{"compound": "cubic SrMoO3", "space_group": "Pm-3m", "method": "PBE", "cell volume [Å³]": 64.44, "number of atoms in the cell": 5}
{"compound": "orthorhombic Ni₃Ba₂S₅", "space_group": "#65", "method": "PBEsol", "conventional cell volume (20 atoms) [Å³]": 439.1}
{"compound": "K3Ag3AsP", "space_group": "R3m", "method": "r2SCAN", "volume of the unit cell (hexagonal axes) [Å³]": 648.2, "number of formula units Z": 3}
{"compound": "Fe7Ge", "space_group": "R-3m", "method": "r2SCAN", "cell volume (hexagonal axes, 24 atoms) [Å³]": 284.6}
{"compound": "trigonal GaTeBr", "space_group": "#156", "method": "r²SCAN+rVV10", "unit cell volume (3 atoms) [Å³]": 96.45, "volume per atom [Å³]": 32.15}
{"compound": "tetragonal AgNaCl₂", "space_group": "#123", "method": "BLYP", "unit cell volume [Å³]": 96.16, "number of formula units Z": 1}
{"compound": "defect chalcopyrite Ga₂HgSe₄", "method": "vdW-DF2", "volume of the conventional unit cell [Å³]": 411.6, "number of formula units Z": 2, "volume per atom [Å³]": 29.40}
{"compound": "tetragonal LaOI", "space_group": "#129", "method": "optB88-vdW", "unit cell volume [Å³]": 159.9, "number of formula units Z": 2}
{"compound": "orthorhombic ordered Ta₀.₂₅Nb₀.₇₅W", "space_group": "#65", "method": "PBE", "cell volume (16 atoms) [Å³]": 273.3}
{"compound": "orthorhombic ZnInCsSe₂", "space_group": "#67", "method": "r2SCAN", "cell volume (Z = 4) [Å³]": 680.1, "volume per atom [Å³]": 34.01}
{"compound": "cubic GaAgPdHf", "space_group": "#216", "method": "PET-OMat-S (machine-learned potential)", "unit cell volume (16 atoms) [Å³]": 275.0}
{"compound": "LuVS4", "space_group": "I41/amd", "method": "r2SCAN", "volume of the conventional unit cell (Z = 4) [Å³]": 555.7}
{"compound": "trigonal ScI₂", "space_group": "#164", "method": "r²SCAN+rVV10", "unit-cell volume (3 atoms) [Å³]": 99.21, "volume per atom [Å³]": 33.07}
{"compound": "beta-Pb₃P₂O₈", "space_group": "#166", "method": "r2SCAN", "unit cell volume (hexagonal axes, Z = 3) [Å³]": 530.4}
{"compound": "FeF3", "space_group": "C2221", "method": "r²SCAN+U", "conventional cell volume [Å³]": 232.8, "number of atoms in the cell": 16}
{"compound": "rhombohedral Y₂O₃", "space_group": "#167", "method": "r2SCAN", "unit cell volume (hexagonal axes) [Å³]": 436.8, "number of atoms in the cell": 30}